- VRhPt2 (space group Ama2): r2SCAN mean Bader charge (V) 1.39 e, mean Bader charge (Rh) -0.23 e, mean Bader charge (Pt) -0.58 e
- AgZrTiS4 (space group Imm2): r2SCAN band centre from the Fermi level (filled shells, S 3p) -4.07 eV